DFT results

Formula	Space group	Case	Method	Remark	Result	measured
Sc5IrPt2In2	P4/mbm	-	r2SCAN	-	permittivity at 633 nm (ε1) -1.5; permittivity at 633 nm (ε2) 21	-
PbSH2	Cm, no. 8	-	rVV10	doubtful	lowest optical phonon at the zone centre (negative if imaginary) -128.2 cm⁻¹	-
Sc2Se3 (scandium sesquiselenide)	C2/c, no. 15	-	PBEsol0	-	theoretical band gap 2.0 eV	Sc2Se3 (Fddd): band gap 2.13 eV
Ga5N2PAs2	R3m, no. 160	-1.6% biaxial strain in the (0001) plane	PBEsol	-	density of states within about 0.2 eV of the Fermi level 0.052 states/eV per atom; energy relative to the unstrained cell 5.413 meV/atom; mean in-plane stress, positive in tension -3.204 GPa	-
C11H11FO2	P21	-	r²SCAN+rVV10	-	formation energy -0.2 eV per atom	-
ReWCaCsO8	P2/c, no. 13	-	r2SCAN	-	formation energy -2.4 eV per atom	-
monoclinic zirconium oxide	-	W_i	HSE06	further charges may be stable	zero phonon line (electron capture at charge +4) 2.74 eV; emission peak if radiative (electron capture at charge +4) 1.64 eV	-
CsNaZnI4	P21/m	-	r²SCAN+rVV10	-	quadrupole coupling size (Na) 1.52 MHz; highest NQR line (Na) 0.768 MHz; field gradient Vzz (Zn) -0.86 ×10²¹ V/m²; field gradient's asymmetry (Zn) 0.20; quadrupole coupling size (Zn) 2.55 MHz; highest NQR line (Zn) 0.758 MHz	-
ZnBa3P2O	P4/mmm, no. 123	-	GW (G₀W₀@r²SCAN)	-	theoretical smallest direct gap 1.430 eV	-
LaAsO	P21/m	-	r2SCAN	metallic, and in good metals electrons carry most of the heat	bulk over shear modulus 2.16; longitudinal sound speed 3.47 km/s; transverse sound speed 1.85 km/s; mean sound speed 2.07 km/s; Debye temperature 225 K; minimum lattice thermal conductivity 0.53 W/(m K)	-
tetragonal lanthanum oxide fluoride	-	V_F	r²SCAN with HSE06 band edges	further charges may be stable	zero phonon line (hole capture at charge 0) 4.20 eV	-
TaCr2LaBa2O8	P4/mmm, no. 123	-	r²SCAN+U	-	bulk over shear modulus 1.48; longitudinal sound speed 6.05 km/s; transverse sound speed 3.61 km/s; mean sound speed 3.99 km/s; Debye temperature 497 K; minimum lattice thermal conductivity 1.3 W/(m K)	-
GdRu2	P63/mmc	-	r2SCAN	-	bulk modulus 161 GPa	-
Ga2Ru3Sc3B	P-62m, no. 189	-	r2SCAN	metallic, and in good metals electrons carry most of the heat	bulk over shear modulus 1.92; longitudinal sound speed 5.95 km/s; transverse sound speed 3.30 km/s; mean sound speed 3.67 km/s; Debye temperature 444 K; minimum lattice thermal conductivity 1.1 W/(m K)	-
Sb2TeSe3	P1, no. 1	-	r²SCAN+rVV10	-	magnetic moment 0.0 μB per atom	-
SnTiLu	P4/nmm, no. 129	-	LDA	-	volume 22 Å³ per atom	-
InAs/In0.375Al0.625As0.5Sb0.5 heterojunction on a (001) InAs substrate	-	-	HSE06 + spin-orbit coupling	-	electron barrier from the first layer into the second 1.053 eV; hole barrier from the first layer into the second -0.127 eV; theoretical first layer's gap 0.300 eV; theoretical second layer's gap 1.226 eV	-
Ir2MgLa2	P4/mbm, no. 127	-	r2SCAN	-	interband ε2 (0.5 eV) 69; interband ε2 (0.75 eV) 39; interband ε2 (1 eV) 31; interband ε2 (1.25 eV) 34; interband ε2 (1.5 eV) 32; interband ε2 (2 eV) 27	-
NpOS	P4/nmm, no. 129	-	HSE06	-	theoretical least direct gap 0.43 eV	-
AgCeSrSe3	Cmcm, no. 63	-	r²SCAN+rVV10 shifted to the HSE06 gap	-	refractive index at 589 nm (along a) 2.51; refractive index at 589 nm (along b) 2.47; refractive index at 589 nm (along c) 2.48	-
Er4NiGa12	Im-3m	-	r2SCAN	-	bulk modulus 89 GPa	-
Ga4La	Imma, no. 74	-	r2SCAN	-	electrons per atom (filled shells, Ga 4p) 1.8; band centre from the Fermi level (filled shells, Ga 4p) -3.35 eV	-
pilsenite (Bi4Te3)	-	holes	r²SCAN + spin-orbit coupling	The undoped crystal's own electrons and holes change the coefficient by 10 μV/K or more up to 10¹⁹ per cm³ at 300 K, up to 10²⁰ at 600 K and up to 10²⁰ at 900 K, and the second set's often at heavier doping and lower temperature too. Those values, of which some even have their sign reversed, hang on the overlap, and on giving electrons and holes the same relaxation time. r2SCAN can close a real gap	Seebeck coefficient at 900 K (doping 1e+18 per cm³) -54 μV/K; Seebeck coefficient at 900 K (doping 1e+19 per cm³) -48 μV/K; Seebeck coefficient at 900 K (doping 1e+21 per cm³) 69 μV/K	-
La2PtAu3Zn4	P-4m2	-	r2SCAN	-	formation energy -0.7 eV per atom	-
Nb2W2O11	R-3m	sheet, 2 layers	r²SCAN+rVV10	-	surface ionization energy 9.3 eV	-
Ga2Ni2Ba	Cmcm, no. 63	V_Ba×, 30-atom cell	r²SCAN+SOC	-	density of states within about 0.4 eV of the Fermi level 0.594 states/eV per atom	-
AlCoTi	I4mm, no. 107	-0.5% uniaxial strain along [001]	PBEsol	-	volume 13 Å³ per atom	-
Ca2LaAuSe4	Cmmm	-	r2SCAN	-	formation energy -1.7 eV per atom	-
In2SbAs	P-4m2	Sb 3d core level, reference: antimony, in space group 166	r2SCAN	-	binding energy from the Fermi level 527.28 eV; binding energy shift -0.92 eV; initial state part of the shift -1.11 eV; screening part of the shift 0.19 eV	-
LiNiPdSb	P4/nmm	(113) surface, no spin	PBEsol	-	surface energy 1.1 J/m²	-
Y4O4TeF2	I4/mmm	-	r2SCAN	-	density 5.53 g/cm³; energy above competing phases 13 meV/atom; cohesive energy 6.66 eV/atom	-
FrHCl6	C2/m, no. 12	-	r²SCAN+rVV10	-	hole density of states mass 14 m_e; effective density of valence states at 300 K 1.3e+21 per cm³; distance to the next valence band 0.00 eV	-